Simulation summary

MACE-MPA-0 (machine-learned potential) gives BaCaZr₂O₆ [Amm2] a volume of the unit cell of 301.8 Å³, a number of formula units Z of 2 and a volume per atom of 15.09 Å³.
PBEsol predicts that CeIrGa₃ [I4mm] has a unit cell volume of 185.7 Å³, a number of atoms in the cell of 10 and a volume per atom of 18.57 Å³.